First-principles data

[r2SCAN+rVV10] film of NiSb2 (110) [Pnnm] on BaSrTi2O6 (110) [I4mm] [perovskite (100)] (remark: this method failed a lab check: work of separation): work of separation = 1.02 J/m²
[r2SCAN+rVV10] film of Nb3Te4 (10-10) [P63/m] on Ta (110) [Im-3m]: work of separation = 2.28 J/m², shortest distance across = 2.63 Å, contact potential = 0.12 eV
[r2SCAN+rVV10] film of SrPd2 (110) [Fd-3m] on Cu (110) [Fm-3m], lattice match 4: work of separation = 2.82 J/m², shortest distance across = 2.39 Å, contact potential = -0.648 eV
[r2SCAN+rVV10] film of Bi2O2Te (101) [I4/mmm] on InSe (0001) [P-6m2]: work of separation = 0.28 J/m², shortest distance across = 3.41 Å
[r2SCAN+rVV10] film of Rh (100) [Fm-3m] on TmN (100) [Fm-3m] (remark: this method failed a lab check: work of separation): work of separation = 2.36 J/m²
[r2SCAN+rVV10] P63/mmc MoTe2(0001) on Cmcm SnSe(010): work of separation = 0.43 J/m², shortest distance across = 3.67 Å, interface dipole = 0.02 eV
[r2SCAN+rVV10] Fm-3m SrO(100) on R-3 CaSnF6(11-20): work of separation = 0.55 J/m², shortest distance across = 2.16 Å, interface dipole = -0.61 eV
[r2SCAN+rVV10] film of Ni3P (110) [I-4] on Ni (111) [Fm-3m]: work of separation = 3.50 J/m², shortest distance across = 2.26 Å, contact potential = -0.0860 eV
[r2SCAN+rVV10] film of Ti3AlC2 (0001) [P63/mmc] on PbTiO3 (100) [Pm-3m] (remark: this method failed a lab check: work of separation): work of separation = 3.41 J/m²
[r2SCAN+rVV10] Hf(0001) on Ni2Si(101) (Co2Si structure) (remark: this method failed its lab check): work of separation = 4.48 J/m², work of adhesion (at most twice the metal's surface energy) = 4.33 J/m², contact angle = 0 degrees
[r2SCAN+rVV10] film of GeSe (001) [Pnma] on Si3N4 (10-10) [P31c]: work of separation = 0.929 J/m², shortest distance across = 1.86 Å, interface dipole = -0.894 eV
[r2SCAN+rVV10] film of GeSe (001) [Pnma] on CaS (100) [Fm-3m]: work of separation = 0.25 J/m², shortest distance across = 3.04 Å, interface dipole = 0.32 eV
[r2SCAN+rVV10] Fd-3m Ge(110) on Pnma Sr3GeO(100): work of separation = 1.62 J/m², shortest distance across = 2.34 Å, interface dipole = 2.58 eV
[r2SCAN+rVV10] film of ScAl3N4 (010) [Cm] [wurtzite (11-20)] on Bi2MoO6 (120) [Pca21]: work of separation = 1.59 J/m², shortest distance across = 1.76 Å, interface dipole = -0.49 eV
[r2SCAN+rVV10] film of Ag2SiS3 (001) [P21/c] on BaSnO3 (100) [Pm-3m]: work of separation = 0.784 J/m², shortest distance across = 2.40 Å, interface dipole = 0.540 eV
[r2SCAN+rVV10] Cu3Au(111) on BaWO4(101) (scheelite structure) (remark: this method failed a lab check: a work of adhesion's change between two substrates): work of separation = 0.49 J/m², work of adhesion (at most twice the metal's surface energy) = 0.49 J/m², contact angle = 134 degrees
[r2SCAN+rVV10] film of NiAs (10-10) [P63/mmc] on BaS (100) [Fm-3m] (remark: this method failed a lab check: work of separation): work of separation = 0.50 J/m²
[r2SCAN+rVV10] film of CuAlSe2 (110) [I-42d] on Ge (110) [Fd-3m]: work of separation = 1.52 J/m², shortest distance across = 2.31 Å, interface dipole = -0.02 eV
[r2SCAN+rVV10] film of Zr9S2 (110) [I41/amd] on RuAl2 (111) [Fddd] (remark: this method failed a lab check: work of separation): work of separation = 3.54 J/m²
[r2SCAN+rVV10] film of VB (010) [Cmcm] on Gd2O3 (110) [Ia-3] (remark: this method failed a lab check: work of separation): work of separation = 1.94 J/m²
[r2SCAN+rVV10] Im-3m Ta(110) on P-3m1 Sm2O2Se(01-11) (remark: this method failed a lab check: work of separation): work of separation = 1.73 J/m²
[r2SCAN+rVV10] C2/c Nb2O5(100) on P63/mmc WS2(0001): work of separation = 0.375 J/m², shortest distance across = 2.98 Å, interface dipole = 0.208 eV
[r2SCAN+rVV10] film of MgB7 (011) [Imma] on AlWO4 (20-1) [C2/m]: work of separation = 1.93 J/m², shortest distance across = 1.45 Å, interface dipole = -1.14 eV
[r2SCAN+rVV10] film of Ti3Al (0001) [P63/mmc] on Li2O (111) [Fm-3m] (remark: this method failed a lab check: work of separation): work of separation = 0.97 J/m²
[r2SCAN+rVV10] V (110)/Ti-terminated Ti2SnC (0001) (211 MAX type) interface: work of separation = 4.50 J/m², work of adhesion (at most twice the metal's surface energy) = 4.50 J/m², contact angle = 57 degrees, spacing = 2.41 Å
[r2SCAN+rVV10] film of CdSiAs2 (110) [I-42d] on ZnSnP2 (110) [I-42d]: work of separation = 1.68 J/m², shortest distance across = 2.28 Å, interface dipole = -0.14 eV
[r2SCAN+rVV10] film of BN (110) [F-43m] on Cu3NbS4 (110) [P-43m]: work of separation = 0.59 J/m², shortest distance across = 1.92 Å, interface dipole = 0.67 eV
[r2SCAN+rVV10] film of Ga2O3 (0001) [R-3c] on CdS (111)A [F-43m]: work of separation = 1.16 J/m², shortest distance across = 2.29 Å
[r2SCAN+rVV10] film of Cu (110) [Fm-3m] on FeNi3 (110) [Pm-3m], lattice match 3: work of separation = 4.89 J/m², shortest distance across = 2.50 Å, contact potential = 0.104 eV
[r2SCAN+rVV10] film of NbRu (101) [P4/mmm] on Cu (110) [Fm-3m], lattice match 2: work of separation = 3.77 J/m², shortest distance across = 2.52 Å, contact potential = 0.0650 eV
[r2SCAN+rVV10] film of ZrO2 (111) [Fm-3m] on MgGeAs2 (100) [I-42d]: work of separation = 0.88 J/m², shortest distance across = 1.99 Å, interface dipole = -0.59 eV
[r2SCAN+rVV10] film of Bi (0001) [R-3m] on Sb2S3 (100) [Pnma] (remark: this method failed a lab check: work of separation): work of separation = 0.27 J/m²